In2GaAlP3As (Cm, no. 8)
functional: DFT (PBEsol)
ΔHf: -0.3 eV/atom